1. AgCuGa2Se4 [I-4], Se vacancy, in the growth that favours it most: r2SCAN with HSE06 band edges charge-state +2 formation energy (E$_{F}$ at the VB maximum) 1.17 eV, charge-state +1 formation energy (E$_{F}$ at the VB maximum) 2.20 eV, charge-state 0 formation energy (E$_{F}$ at the VB maximum) 1.55 eV, charge-state -1 formation energy (E$_{F}$ at the VB maximum) 2.75 eV, charge-state -2 formation energy (E$_{F}$ at the VB maximum) 4.30 eV
2. Ir3 Mg1 Sb3 Ta2 [Cc], vacancy on the Ir sublattice (V$_{\mathrm{Ir}}$), site 4a at 0.36 0.41 0.11, in the growth that favours it most: r2SCAN with HSE06 band edges charge-state +1 formation energy (E$_{F}$ at the VB maximum) 0.82 eV, charge-state 0 formation energy (E$_{F}$ at the VB maximum) 2.13 eV, charge-state -1 formation energy (E$_{F}$ at the VB maximum) 3.74 eV, charge-state -2 formation energy (E$_{F}$ at the VB maximum) 5.79 eV
3. chalcopyrite copper aluminum disulfide [I$\bar{4}$2d], Al antisite on the S site (Al$_{\mathrm{S}}$), in the growth that favours it most: r2SCAN with HSE06 band edges charge-state +2 formation energy (E$_{F}$ at the VB maximum) 2.63 eV, charge-state +1 formation energy (E$_{F}$ at the VB maximum) 3.18 eV, charge-state 0 formation energy (E$_{F}$ at the VB maximum) 4.66 eV, charge-state -1 formation energy (E$_{F}$ at the VB maximum) 7.02 eV, charge-state -2 formation energy (E$_{F}$ at the VB maximum) 10.06 eV, charge-state -3 formation energy (E$_{F}$ at the VB maximum) 13.98 eV
4. ordered BaSe$_{0.25}$S$_{0.75}$ [Cmmm], S antisite on the Se site (S$_{\mathrm{Se}}$), in the growth that favours it most: r2SCAN+rVV10 with HSE06 band edges (remark: Its formation energy is below zero at every Fermi level, so either the crystal takes up this defect in bulk, or a competing phase that would limit it isn't listed) charge-state +2 formation energy (E$_{F}$ at the VB maximum) 0.32 eV, charge-state +1 formation energy (E$_{F}$ at the VB maximum) -0.32 eV, charge-state 0 formation energy (E$_{F}$ at the VB maximum) -0.22 eV
5. indium monoxide [I4/mmm], vacancy on the In sublattice (V$_{\mathrm{In}}$), in the growth that favours it most: r2SCAN with HSE06 band edges (remark: further charges may be stable) charge-state +3 formation energy (E$_{F}$ at the VB maximum) 4.91 eV, charge-state +1 formation energy (E$_{F}$ at the VB maximum) 4.26 eV, charge-state 0 formation energy (E$_{F}$ at the VB maximum) 5.11 eV, charge-state -1 formation energy (E$_{F}$ at the VB maximum) 5.83 eV, charge-state -2 formation energy (E$_{F}$ at the VB maximum) 7.18 eV, charge-state -3 formation energy (E$_{F}$ at the VB maximum) 9.28 eV
6. Ba3 O18 P4 V2 [P$\bar{1}$], C dopant on an O site (C$_{\mathrm{O}}$), site 2i at 0.05 0.48 0.13, in equilibrium with the phases into which the crystal would decompose: r2SCAN with HSE06 band edges (remark: further charges may be stable) charge-state +1 formation energy (E$_{F}$ at the VB maximum) 3.60 eV
7. fergusonite YNbO4 [C2/c], interstitial H, in the growth that favours it most: r2SCAN with HSE06 band edges (remark: further charges may be stable) charge-state +1 formation energy (E$_{F}$ at the VB maximum) -1.87 eV, charge-state 0 formation energy (E$_{F}$ at the VB maximum) 2.34 eV, charge-state -1 formation energy (E$_{F}$ at the VB maximum) 6.12 eV
8. CaCuN [P42/mmc], interstitial H, in the growth that favours it most: r2SCAN with HSE06 band edges charge-state +1 formation energy (E$_{F}$ at the VB maximum) 0.40 eV, charge-state -1 formation energy (E$_{F}$ at the VB maximum) 2.45 eV
9. Ag1 Au1 Ba4 O6 [Cmcm], N dopant on an O site (N$_{\mathrm{O}}$), site 8e at 0.15 0 0, in the growth that favours it most: r2SCAN with HSE06 band edges charge-state +2 formation energy (E$_{F}$ at the VB maximum) 3.32 eV, charge-state +1 formation energy (E$_{F}$ at the VB maximum) 3.70 eV, charge-state 0 formation energy (E$_{F}$ at the VB maximum) 4.24 eV, charge-state -1 formation energy (E$_{F}$ at the VB maximum) 5.71 eV
10. ordered inverse spinel magnesium gallate [P4$_{1}$22], Ga antisite on the Mg site (Ga$_{\mathrm{Mg}}$), in the growth that favours it most: r2SCAN with HSE06 band edges (remark: further charges may be stable) charge-state +1 formation energy (E$_{F}$ at the VB maximum) -3.71 eV
11. Ag1 Al1 Se4 Zn2 [I$\bar{4}$2m], Zn antisite on the Ag site (Zn$_{\mathrm{Ag}}$), in the growth that favours it most: r2SCAN with HSE06 band edges charge-state +1 formation energy (E$_{F}$ at the VB maximum) -0.91 eV, charge-state 0 formation energy (E$_{F}$ at the VB maximum) 1.27 eV
12. InAlSb2 [I-42d], Si on Al's site, in the growth that favours it most: r2SCAN+rVV10 with HSE06 band edges (remark: further charges may be stable) charge-state +1 formation energy (E$_{F}$ at the VB maximum) 0.14 eV, charge-state 0 formation energy (E$_{F}$ at the VB maximum) 1.46 eV, charge-state -1 formation energy (E$_{F}$ at the VB maximum) 2.76 eV, charge-state -2 formation energy (E$_{F}$ at the VB maximum) 4.68 eV, charge-state -3 formation energy (E$_{F}$ at the VB maximum) 6.38 eV
13. ilmenite-type magnesium metastannate, N dopant on an O site (N$_{\mathrm{O}}$), in the growth that favours it most: r2SCAN with HSE06 band edges charge-state +2 formation energy (E$_{F}$ at the VB maximum) 0.20 eV, charge-state 0 formation energy (E$_{F}$ at the VB maximum) 3.23 eV, charge-state -1 formation energy (E$_{F}$ at the VB maximum) 6.07 eV
14. Ca1 O10 S6 Sb10 [C2/c], vacancy on the Sb sublattice (V$_{\mathrm{Sb}}$), site 8f at 0.23 0.41 0.13, in the growth that favours it most: r2SCAN with HSE06 band edges (remark: The perfect crystal gains by a distortion that a defect or a carrier set off in another calculation, so it is probably unstable at 0 K, and these numbers are for the undistorted form) charge-state +3 formation energy (E$_{F}$ at the VB maximum) -0.65 eV, charge-state +1 formation energy (E$_{F}$ at the VB maximum) 0.32 eV, charge-state -1 formation energy (E$_{F}$ at the VB maximum) 2.46 eV, charge-state -3 formation energy (E$_{F}$ at the VB maximum) 5.07 eV
15. wurtzite-stannite Cu$_{2}$CdSiSe$_{4}$, vacancy on the Se sublattice (V$_{\mathrm{Se}}$), site 4b at 0.23 0.16 0.64, in the growth that favours it most: r2SCAN with HSE06 band edges charge-state +2 formation energy (E$_{F}$ at the VB maximum) 1.41 eV, charge-state +1 formation energy (E$_{F}$ at the VB maximum) 2.00 eV, charge-state 0 formation energy (E$_{F}$ at the VB maximum) 1.97 eV, charge-state -1 formation energy (E$_{F}$ at the VB maximum) 3.37 eV, charge-state -2 formation energy (E$_{F}$ at the VB maximum) 4.85 eV
16. Cu2CdGeTe2Se2 [Fmm2], Se vacancy, in the growth that favours it most: r2SCAN+rVV10 with HSE06 band edges (remark: further charges may be stable) charge-state 0 formation energy (E$_{F}$ at the VB maximum) 1.74 eV
17. Mg3 S2 Se1 [Immm], vacancy on the Mg sublattice (V$_{\mathrm{Mg}}$), site 2a at 0 0 0, in the growth that favours it most: r2SCAN with HSE06 band edges (remark: further charges may be stable) charge-state +2 formation energy (E$_{F}$ at the VB maximum) 1.50 eV, charge-state 0 formation energy (E$_{F}$ at the VB maximum) 2.65 eV, charge-state -1 formation energy (E$_{F}$ at the VB maximum) 2.72 eV, charge-state -2 formation energy (E$_{F}$ at the VB maximum) 3.62 eV
18. Ge1 In2 Se1 [I$\bar{4}$2d], Mg dopant on an In site (Mg$_{\mathrm{In}}$), in the growth that favours it most: r2SCAN+rVV10 with HSE06 band edges charge-state 0 formation energy (E$_{F}$ at the VB maximum) 1.80 eV, charge-state -1 formation energy (E$_{F}$ at the VB maximum) 1.95 eV
19. ErPO4 [I41/amd], C on O's site, in the growth that favours it most: r2SCAN with HSE06 band edges (remark: further charges may be stable) charge-state +2 formation energy (E$_{F}$ at the VB maximum) 0.42 eV, charge-state +1 formation energy (E$_{F}$ at the VB maximum) 2.04 eV, charge-state 0 formation energy (E$_{F}$ at the VB maximum) 4.41 eV, charge-state -1 formation energy (E$_{F}$ at the VB maximum) 8.60 eV, charge-state -2 formation energy (E$_{F}$ at the VB maximum) 13.88 eV
20. Be1 Cu1 Ga1 Se3 [Cm], vacancy on the Be sublattice (V$_{\mathrm{Be}}$), in the growth that favours it most: r2SCAN with HSE06 band edges (remark: further charges may be stable) charge-state -1 formation energy (E$_{F}$ at the VB maximum) 1.09 eV, charge-state -2 formation energy (E$_{F}$ at the VB maximum) 1.41 eV
21. Bi1 Mg1 Sb1 Sr2 [Cmc2$_{1}$], Sb antisite on the Bi site (Sb$_{\mathrm{Bi}}$), in the growth that favours it most: r2SCAN+rVV10 with HSE06 band edges charge-state 0 formation energy (E$_{F}$ at the VB maximum) -0.07 eV
22. orthorhombic BaZn$_{2}$As$_{2}$, Zn antisite on the Ba site (Zn$_{\mathrm{Ba}}$), in the growth that favours it most: r2SCAN with HSE06 band edges charge-state 0 formation energy (E$_{F}$ at the VB maximum) 1.16 eV, charge-state -1 formation energy (E$_{F}$ at the VB maximum) 1.75 eV, charge-state -2 formation energy (E$_{F}$ at the VB maximum) 1.76 eV
23. Ba1 O3 Zn2 [Immm], Fe dopant on a Zn site (Fe$_{\mathrm{Zn}}$), in the growth that favours it most: r2SCAN with HSE06 band edges charge-state +2 formation energy (E$_{F}$ at the VB maximum) -2.74 eV, charge-state +1 formation energy (E$_{F}$ at the VB maximum) -1.87 eV, charge-state 0 formation energy (E$_{F}$ at the VB maximum) 0.66 eV
24. tetragonal barium molybdate, F dopant on an O site (F$_{\mathrm{O}}$), in the growth that favours it most: r2SCAN with HSE06 band edges charge-state +1 formation energy (E$_{F}$ at the VB maximum) -2.41 eV, charge-state 0 formation energy (E$_{F}$ at the VB maximum) 1.58 eV, charge-state -1 formation energy (E$_{F}$ at the VB maximum) 6.69 eV
25. ordered Sc$_{0.25}$Al$_{0.75}$N [Cm], N self-interstitial (N$_{\mathrm{i}}$), in the growth that favours it most: r2SCAN with HSE06 band edges charge-state 0 formation energy (E$_{F}$ at the VB maximum) 4.24 eV, charge-state -1 formation energy (E$_{F}$ at the VB maximum) 6.89 eV, charge-state -2 formation energy (E$_{F}$ at the VB maximum) 11.34 eV, charge-state -3 formation energy (E$_{F}$ at the VB maximum) 15.65 eV
26. Cd3BeSe4 [P-43m], Be vacancy, in the growth that favours it most: r2SCAN+rVV10 with HSE06 band edges charge-state +4 formation energy (E$_{F}$ at the VB maximum) 2.09 eV, charge-state +3 formation energy (E$_{F}$ at the VB maximum) 1.49 eV, charge-state +2 formation energy (E$_{F}$ at the VB maximum) 1.32 eV, charge-state +1 formation energy (E$_{F}$ at the VB maximum) 2.28 eV, charge-state 0 formation energy (E$_{F}$ at the VB maximum) 2.20 eV, charge-state -1 formation energy (E$_{F}$ at the VB maximum) 2.43 eV
27. In6 O12 Te1 [R$\bar{3}$], vacancy on the Te sublattice (V$_{\mathrm{Te}}$), in the growth that favours it most: r2SCAN with HSE06 band edges (remark: further charges may be stable) charge-state +4 formation energy (E$_{F}$ at the VB maximum) 2.47 eV, charge-state +3 formation energy (E$_{F}$ at the VB maximum) 3.52 eV, charge-state +2 formation energy (E$_{F}$ at the VB maximum) 5.62 eV, charge-state +1 formation energy (E$_{F}$ at the VB maximum) 7.42 eV, charge-state 0 formation energy (E$_{F}$ at the VB maximum) 9.08 eV, charge-state -1 formation energy (E$_{F}$ at the VB maximum) 10.93 eV
28. zinc oxide [F$\bar{4}$3m], S dopant on an O site (S$_{\mathrm{O}}$), in the growth that favours it most: r2SCAN with HSE06 band edges (remark: further charges may be stable) charge-state 0 formation energy (E$_{F}$ at the VB maximum) 1.05 eV
29. B3 magnesium telluride, Fe dopant on a Mg site (Fe$_{\mathrm{Mg}}$), in the growth that favours it most: r2SCAN+rVV10 with HSE06 band edges charge-state +1 formation energy (E$_{F}$ at the VB maximum) -0.27 eV, charge-state 0 formation energy (E$_{F}$ at the VB maximum) 0.61 eV, charge-state -1 formation energy (E$_{F}$ at the VB maximum) 3.18 eV
30. cubic Sc2O3 [Ia-3], Zn on Sc's site, site 8a at 0 0 0, in the growth that favours it most: r2SCAN with HSE06 band edges charge-state +2 formation energy (E$_{F}$ at the VB maximum) 1.27 eV, charge-state 0 formation energy (E$_{F}$ at the VB maximum) 1.95 eV, charge-state -1 formation energy (E$_{F}$ at the VB maximum) 3.18 eV
31. Cd3 Se1 Te2 [Cc], Te antisite on the Cd site (Te$_{\mathrm{Cd}}$), site 4a at 0.0 0.24 0.52, in the growth that favours it most: r2SCAN+rVV10 with HSE06 band edges charge-state +2 formation energy (E$_{F}$ at the VB maximum) 0.91 eV, charge-state +1 formation energy (E$_{F}$ at the VB maximum) 1.04 eV, charge-state 0 formation energy (E$_{F}$ at the VB maximum) 1.67 eV, charge-state -1 formation energy (E$_{F}$ at the VB maximum) 2.95 eV, charge-state -2 formation energy (E$_{F}$ at the VB maximum) 4.34 eV
32. O2 Rb1 Sm1 [R$\bar{3}$m], C dopant on an O site (C$_{\mathrm{O}}$), in the growth that favours it most: r2SCAN with HSE06 band edges (remark: further charges may be stable) charge-state +4 formation energy (E$_{F}$ at the VB maximum) -4.49 eV, charge-state +1 formation energy (E$_{F}$ at the VB maximum) 2.58 eV, charge-state 0 formation energy (E$_{F}$ at the VB maximum) 4.68 eV, charge-state -1 formation energy (E$_{F}$ at the VB maximum) 8.00 eV